Calculated properties

Q: What does vdW-DF2 give for BaSn2O3 in C2/c, no. 15?
A: The unit-cell volume is 557.7 Å³, the number of atoms in the cell is 24 and the volume per atom is 23.24 Å³.

Q: What does BEEF-vdW give for Cu3CS4 in I-42m, no. 121?
A: The unit cell volume (Z = 2) is 257.3 Å³.

Q: What does PBE give for ordered Hf0.5Zr0.5S2 in Pc, no. 7?
A: The unit cell volume (12 atoms) is 247.2 Å³.

Q: What does r2SCAN give for Cs2HfF6 (cesium hexafluorohafnate) in Fm-3m, no. 225?
A: The cell volume (36 atoms) is 781.9 Å³.

Task: estimate the LDA result for 21R-silicon carbide.
Answer: cell volume (hexagonal axes, Z = 21) 429.1 Å³

Task: estimate the r²SCAN+rVV10 result for Bi2Cu2O5 in Pna2_1, no. 33.
Answer: unit cell volume (Z = 4) 509.0 Å³

Task: estimate the r²SCAN+rVV10 result for Sb6SeTe8 in P3m1.
Answer: volume of the conventional unit cell (Z = 1) 482.9 Å³ and volume per atom 32.20 Å³

Task: estimate the r2SCAN result for Ca3Ag4Au3 in Pnma, no. 62.
Answer: unit-cell volume (40 atoms) 876.8 Å³

Task: estimate the PBE result for GaTaC2 in R3m, no. 160.
Answer: unit cell volume (hexagonal axes, Z = 3) 166.5 Å³

Task: estimate the LDA result for Sc3Ir2Mg3 in P-62m, no. 189.
Answer: cell volume (Z = 1) 149.7 Å³

Task: estimate the MACE-MPA-0 (machine-learned potential) result for Ba2TaHfO6 in P4/mmm, no. 123.
Answer: conventional cell volume (10 atoms) 145.4 Å³

Task: estimate the PBEsol result for ordered Ge0.125Si0.875 in R3m, no. 160.
Answer: cell volume V (hexagonal axes) 488.6 Å³ and number of atoms in the cell 24

Task: estimate the r2SCAN result for LiBiPoI2 in R3m, no. 160.
Answer: volume of the unit cell (hexagonal axes) 568.4 Å³, number of formula units Z 3 and volume per atom 37.89 Å³

Q: What does r2SCAN give for Mn8PdAu in P4/mmm?
A: The unit cell volume (10 atoms) is 151.4 Å³ and the volume per atom is 15.14 Å³.

Task: estimate the MACE-MPA-0 (machine-learned potential) result for Os4Ga in I4/m, no. 87.
Answer: unit cell volume 141.3 Å³ and number of atoms in the cell 10

Q: What does r2SCAN give for MoP (molybdenum phosphide) in P6_3/mmc, no. 194?
A: The unit cell volume (Z = 4) is 115.5 Å³.